Task: estimate the HSE06 hybrid DFT result for tetragonal SnMgLi2Se4 in I-4, No. 82.
Answer: electron effective mass m* 0.32 m0

Task: estimate the r²SCAN+rVV10 result for monoclinic C14H18O7 in P2_1, No. 4.
Answer: electron effective mass m* 5.10 m0

Task: estimate the r2SCAN meta-GGA result for rhombohedral BaPH in R3m, No. 160.
Answer: electron effective mass m* 0.46 m0

Q: What does r2SCAN meta-GGA give for tetragonal K2RbAgOI2 in I4mm, No. 107?
A: The electron effective mass m* is 0.39 m0.

Q: What does HSE06 with spin-orbit coupling where it matters, over all directions give for Ba2Ta2O7 in Cmcm?
A: The electron effective mass m* is 1.60 m0.

Task: estimate the DFT (PBEsol) result for tetragonal Rb2TeCl4Br2 in I4/mmm, No. 139 (using the Cs2TeCl4Br2 cell parameters).
Answer: electron effective mass m* 0.52 m0

Q: What does r²SCAN+rVV10 give for orthorhombic AuCeCsTe3 in Cmcm, No. 63?
A: The electron effective mass m* is 41.00 m0.

Task: estimate the WC+SOC result for orthorhombic Mg4TeS3 in Amm2, No. 38.
Answer: electron effective mass m* 0.25 m0

Task: estimate the r²SCAN+rVV10 result for orthorhombic BiAg2Cs4Sb in Amm2, No. 38.
Answer: electron effective mass m* 0.47 m0

Task: estimate the DFT (PBEsol) result for cubic BaKP in F-43m, No. 216 (+2.4% (110) biaxial strain).
Answer: electron effective mass m* 0.25 m0

Q: What does r²SCAN+rVV10 give for CrUSe4 in P2/m?
A: The electron effective mass m* is 5.40 m0.

Q: What does r²SCAN+D3(BJ) give for monoclinic Bi2Sb2S2TeSe3 in Cm, No. 8?
A: The electron effective mass m* is 0.39 m0.

Q: What does r²SCAN+rVV10 give for orthorhombic CoK2Se2 in Ibam, No. 72?
A: The electron effective mass m* is 14.00 m0.

Task: estimate the r2SCAN meta-GGA result for olivine ZnLi2Cl4.
Answer: electron effective mass m* 0.58 m0

Q: What does r²SCAN+rVV10 give for C5H8BF3N2 in P21/m?
A: The electron effective mass m* is 3.00 m0.

Task: estimate the HSE06+D3(BJ) result for C3I6 in P-1 (on the lattice of C3Br6).
Answer: electron effective mass m* 0.61 m0

Q: What does HSE06+D3(BJ) give for monoclinic S2As2O9 in P2_1/c, No. 14 (under 1.5 GPa pressure) (remark: doubtful: the result may have an error that comes from the set-up or the analysis)?
A: The electron effective mass m* is 1.64 m0.

Task: estimate the BEEF-vdW result for Ag2HgSiOTe2Se in Cm.
Answer: electron effective mass m* 0.13 m0

Q: What does MS1 give for tetragonal Al2GeSe in I-42d, No. 122 (-1.6% (001) biaxial strain)?
A: The electron effective mass m* is 0.34 m0.

Task: estimate the mBEEF result for tetragonal TaNaF6 in P4_2/mcm, No. 132 (remark: doubtful).
Answer: electron effective mass m* 7.23 m0

Task: estimate the r²SCAN+D3(BJ) result for orthorhombic C2H6Br5SeTa in Cmc2_1, No. 36 (+0.8% (100) biaxial strain) (remark: doubtful).
Answer: electron effective mass m* 3.91 m0

Task: estimate the DFT (PBEsol) result for tetragonal AlGeTaO6 in P4_2nm, No. 102.
Answer: electron effective mass m* 0.71 m0

Q: What does r²SCAN+rVV10 give for triclinic C13H12Cl2N2OZn in P-1, No. 2 (remark: doubtful)?
A: The electron effective mass m* is 5.77 m0.

Q: What does r2SCAN meta-GGA give for Na2AgAlAs2 in Ibam?
A: The electron effective mass m* is 0.14 m0.